DFT results

According to DFT-LDA, TaSnW2S8 [Pmm2] has a cell volume V of 220.6 Å³ and a number of formula units Z of 1.